Simulation summary

hybrid DFT (HSE06) run on Cs1 I6 La1 Rb2 in R3 finished: calculated band gap = 4.79 eV
hybrid DFT (HSE06) run on C3H8AgN5O2 in P2_1 finished: calculated band gap = 3.50 eV
r2SCAN+rVV10 run on Cs2 Li1 Np2 S6 in C2/m finished: calculated band gap = 0.46 eV
hybrid DFT (HSE06) run on HgWO4 (mercury tungstate) in C2/c finished: calculated band gap = 3.74 eV
hybrid DFT (HSE06) run on C2 Cs1 O6 Sr1 in C2/c finished: calculated band gap = 0.00 eV
DFT (r2SCAN) run on Mg1 Sb2 Si1 in I-42d finished: calculated band gap = 1.18 eV
WC run on ordered Al1.5Ga0.5SbBi in Fmm2, -3% uniaxial strain along [010] finished: calculated band gap = 0.00 eV
DFT (r2SCAN) run on quartz (silica) in P3_221 finished: calculated band gap = 6.59 eV; vs observed: band gap = 9.0 eV (quartz, approximate)
HSE06+D3 run on SiTe in R3m finished: calculated band gap = 0.00 eV; vs observed: SiTe (amorphous): optical gap = 1.24 eV (mobility edge to mobility edge transition, pump-probe reflectivity)
DFT-PBEsol run on CdHg2Zn2S5 in R3m finished: calculated band gap = 0.37 eV
hybrid DFT (HSE06) run on F4 K2 Sn1 in Fdd2 finished: calculated band gap = 4.41 eV
hybrid DFT (HSE06) run on RbKTiO3 in P21/m finished: calculated band gap = 5.28 eV
hybrid DFT (HSE06) run on Nb4 Ta3 in I4/mmm finished: calculated band gap = 0.00 eV
hybrid DFT (HSE06) run on Pt5 Rh4 Zn1 in P4/mmm finished: calculated band gap = 0.00 eV
DFT (r2SCAN) run on ordered Hf0.5Zr0.25Ti0.25O2 in Cmm2, +1.2% biaxial strain in the (001) plane finished: calculated band gap = 2.97 eV
DFT (r2SCAN) run on Pb1 S2 Sn1 in P-3m1, (10-10) face, 11.9 Å film (remark: doubtful: the cells may differ in a second way, such as a distortion that only some of them made, so their differences needn't come from the stated change) finished: calculated band gap = 1.12 eV; vs observed: bulk Pb1 S2 Sn1 (Pnma): optical gap = 1.05 eV
HSE03 run on TaNiSi in C2/m finished: calculated band gap = 0.00 eV
hybrid DFT (HSE06) run on La3CoAl2O9 in P-3m1 finished: calculated band gap = 4.38 eV
DFT (r2SCAN) run on BeCoS2 in R3m finished: calculated band gap = 0.89 eV
hybrid DFT (HSE06) run on Fe0.5Ti1.5O3 in R-3c, random alloy finished: calculated band gap = 1.56 eV
GW (G0W0@r2SCAN) run on Hg1 Se3 Zn2 in Cc finished: calculated band gap = 1.57 eV
hybrid DFT (HSE06) run on F8 Mn2 Pb1 in I-42m finished: calculated band gap = 3.71 eV
HISS+SOC run on Cd1 Cu2 S2 Si1 Te2 in Fmm2 finished: calculated band gap = 1.54 eV
DFT (r2SCAN) run on B13 O2 in R-3m finished: calculated band gap = 0.00 eV